{"formula": "Ir4 Mn1 Ru1", "sg": "Pmmm, #47", "xc": "r2SCAN meta-GGA", "shear modulus G [GPa]": 189, "elastic modulus [GPa]": 471, "Poisson's ratio ν": 0.24, "D_calc [g/cc]": 18.4, "bulk modulus of elasticity [GPa]": 307, "A^U": 0.29}